Computed values

At the r2SCAN meta-GGA level, Ba4 Ir5 Ni5 O30 Rb6 (R-3m) shows a shear modulus G of 32 GPa and a Young's modulus of elasticity of 86 GPa.
At the r2SCAN+rVV10 level, Au1 Bi1 Rb2 (Cmcm) shows a shear modulus G of 6 GPa and a Young's modulus of elasticity of 16 GPa.
At the r2SCAN meta-GGA level, Hf3NbFe4 (P4/mmm) shows a shear modulus G of 74.2 GPa, a Young's modulus of elasticity of 193 GPa, a Poisson's coefficient ν of 0.30, a volumetric mass density of 11.6 g/cm3, a bulk modulus under hydrostatic loading of 163 GPa and a universal anisotropy index A^U of 0.48.
At the r2SCAN meta-GGA level, Ge2 O6 Ti1 (C2/c) shows a shear modulus G of 54.3 GPa, a Young's modulus of elasticity of 137 GPa, a Poisson's coefficient ν of 0.26, a volumetric mass density of 4.15 g/cm3, a bulk modulus under hydrostatic loading of 95.4 GPa and a universal anisotropy index A^U of 0.14.
At the r2SCAN+rVV10 level, GaHf3N2 (P63/mmc) shows a shear modulus G of 133 GPa and a Young's modulus of elasticity of 327 GPa.
At the r2SCAN+U level, ferric fluoride (P6_3/m) shows a shear modulus G of 16 GPa and a Young's modulus of elasticity of 37 GPa.
According to r2SCAN meta-GGA, hollandite-type KAlTi3O8 (Cm) has a shear modulus G of 56 GPa and a Young's modulus of elasticity of 149 GPa.
According to r2SCAN+U, Bi2 Co1 O6 Tc1 (C2/c) has a shear modulus G of 54 GPa and a Young's modulus of elasticity of 140 GPa.
At the r2SCAN meta-GGA level, Co1 Fe3 (R-3m) shows a shear modulus G of 103 GPa, a Young's modulus of elasticity of 262 GPa, a Poisson's coefficient ν of 0.28, a volumetric mass density of 8.19 g/cm3, a bulk modulus under hydrostatic loading of 195 GPa and a universal anisotropy index A^U of 0.43.
At the DFT (PBEsol) level, wurtzite mercury(II) sulfide shows a shear modulus G of 16 GPa and a Young's modulus of elasticity of 43 GPa.
According to r2SCAN meta-GGA, Fe13Ge2 (C2/m) has a shear modulus G of 78 GPa and a Young's modulus of elasticity of 202 GPa.
According to r2SCAN meta-GGA, B2 C1 Ce1 (R-3m) has a shear modulus G of 125 GPa, a Young's modulus of elasticity of 296 GPa, a Poisson's coefficient ν of 0.18, a volumetric mass density of 6.06 g/cm3, a bulk modulus under hydrostatic loading of 154 GPa and a universal anisotropy index A^U of 0.46.
According to r2SCAN meta-GGA, Pr1 Zn2 (Imma) has a shear modulus G of 23.9 GPa, a Young's modulus of elasticity of 62.7 GPa, a Poisson's coefficient ν of 0.31, a volumetric mass density of 6.99 g/cm3, a bulk modulus under hydrostatic loading of 54.1 GPa and a universal anisotropy index A^U of 0.81.
According to r2SCAN+rVV10, C2H5N4Cl (P2_1) has a shear modulus G of 6.6 GPa, a Young's modulus of elasticity of 17.4 GPa, a Poisson's coefficient ν of 0.31, a volumetric mass density of 1.55 g/cm3, a bulk modulus under hydrostatic loading of 14.6 GPa and a universal anisotropy index A^U of 1.6.
According to r2SCAN meta-GGA, FePd (P21/m) has a shear modulus G of 44 GPa and a Young's modulus of elasticity of 121 GPa.
At the r2SCAN+rVV10 level, hannayite ((NH4)2Mg3(HPO4)4·8H2O) shows a shear modulus G of 23.8 GPa, a Young's modulus of elasticity of 61.8 GPa, a Poisson's coefficient ν of 0.30, a volumetric mass density of 2.09 g/cm3, a bulk modulus under hydrostatic loading of 50.7 GPa and a universal anisotropy index A^U of 0.52. Experiment gives it a density of 2.03 g/cm³ (hannayite, calculated from X-ray cell).
According to r2SCAN meta-GGA, TaIr3Ga2 (P4/mmm) has a shear modulus G of 118 GPa, a Young's modulus of elasticity of 310 GPa, a Poisson's coefficient ν of 0.31, a volumetric mass density of 17.2 g/cm3, a bulk modulus under hydrostatic loading of 268 GPa and a universal anisotropy index A^U of 0.13.
According to r2SCAN+rVV10, Ca4Te3S (P2/c) has a shear modulus G of 30.3 GPa, a Young's modulus of elasticity of 74.5 GPa, a Poisson's coefficient ν of 0.23, a volumetric mass density of 4.03 g/cm3, a bulk modulus under hydrostatic loading of 45.5 GPa and a universal anisotropy index A^U of 0.47.
At the r2SCAN meta-GGA level, Mo5 Nb3 (Imm2) shows a shear modulus G of 99.1 GPa, a Young's modulus of elasticity of 261 GPa, a Poisson's coefficient ν of 0.32, a volumetric mass density of 9.59 g/cm3, a bulk modulus under hydrostatic loading of 235 GPa and a universal anisotropy index A^U of 0.46.
At the r2SCAN meta-GGA level, Ca4Zn3Ga5 (Pm) shows a shear modulus G of 42.2 GPa, a Young's modulus of elasticity of 101 GPa, a Poisson's coefficient ν of 0.20, a volumetric mass density of 4.71 g/cm3, a bulk modulus under hydrostatic loading of 55.4 GPa and a universal anisotropy index A^U of 0.26.
At the r2SCAN meta-GGA level, Nb2Ga3 (P4/m) shows a shear modulus G of 59 GPa and a Young's modulus of elasticity of 155 GPa.
At the r2SCAN meta-GGA level, Co1 Ge2 Tb2 (C2/m) shows a shear modulus G of 57.2 GPa, a Young's modulus of elasticity of 142 GPa, a Poisson's coefficient ν of 0.24, a volumetric mass density of 8.69 g/cm3, a bulk modulus under hydrostatic loading of 88.7 GPa and a universal anisotropy index A^U of 0.23.
According to r2SCAN+U, Ca2MnVO6 (P21/m) has a shear modulus G of 88.5 GPa, a Young's modulus of elasticity of 225 GPa, a Poisson's coefficient ν of 0.27, a volumetric mass density of 4.30 g/cm3, a bulk modulus under hydrostatic loading of 161 GPa and a universal anisotropy index A^U of 0.37.
At the r2SCAN meta-GGA level, Ba7 In10 (R-3m) shows a shear modulus G of 17.7 GPa, a Young's modulus of elasticity of 44.2 GPa, a Poisson's coefficient ν of 0.25, a volumetric mass density of 5.81 g/cm3, a bulk modulus under hydrostatic loading of 29.4 GPa and a universal anisotropy index A^U of 0.18.